Sc4MgPd5 in P4/mmm was studied in r2SCAN, where its interband ε2 (3 eV) equals 5.1 and its interband ε2 (5 eV) equals 13.
Np2NiIr3 in R-3m was studied in r2SCAN, where its density equals 17.76 g/cm³, its energy above competing phases equals -36 meV/atom, its cohesive energy equals 6.48 eV/atom and its states at Fermi level equals 1.04 per eV per atom.
Within LDA, Ti2RhC in P6_3/mmc is found to have a density of states within about 0.2 eV of the Fermi level of 0.508 states/eV per atom.
MgInGaSn in F-43m was studied in r2SCAN, where its plasma frequency equals 7.08 eV, its rms Fermi velocity equals 12.2 ×10⁵ m/s and its resistivity times mean free path equals 12.6 ×10⁻¹⁶ Ω m².
KB5O7(OH)2 in P21/c was studied in r2SCAN, where its bulk over shear modulus equals 2.21, its longitudinal sound speed equals 5.26 km/s, its transverse sound speed equals 2.79 km/s, its mean sound speed equals 3.12 km/s, its Debye temperature equals 419 K and its minimum lattice thermal conductivity equals 1.2 W/(m K).
Within r2SCAN, Ti2HfSn in Cmcm is found to have a density of states within about 0.2 eV of the Fermi level of 0.601 states/eV per atom.
Within r2SCAN, La2YAl in P4/mmm is found to have a bulk modulus of 42 GPa.
AgGaTe2 in I-42d (+1.5% biaxial strain in the (001) plane) was studied in MS-PBEl, where its mean electron effective mass equals 0.05 electron masses.
LaTaO4 in Cmc2_1 ((100)-plane biaxial strain: +3%) was studied in r2SCAN, where its lowest optical phonon at the zone centre (negative if imaginary) equals 64.94 cm⁻¹.
Phosphorus substituting for selenium in PdSe2 in P2_1/c was studied in HSE06, where its transition level above valence band (+1/0) equals 0.06 eV, its transition level below conduction band (+1/0) equals 0.98 eV, its transition level above valence band (0/-1) equals 0.53 eV and its transition level below conduction band (0/-1) equals 0.51 eV.
Within r2SCAN, Ba3Ni4Ge4 in Immm is found to have a mean Bader basin volume (Ba) of 25.4 Å³, a mean Bader basin volume (Ni) of 17.7 Å³ and a mean Bader basin volume (Ge) of 22.9 Å³.
Mobile holes (h⁺) in Mg4TiN4 in P-1 was studied in r²SCAN with spin–orbit coupling, where its Seebeck coefficient at 600 K (doping 1e+18 per cm³) equals 779 μV/K, its Seebeck coefficient at 600 K (doping 1e+19 per cm³) equals 581 μV/K, its Seebeck coefficient at 600 K (doping 1e+20 per cm³) equals 383 μV/K and its Seebeck coefficient at 600 K (doping 1e+21 per cm³) equals 189 μV/K.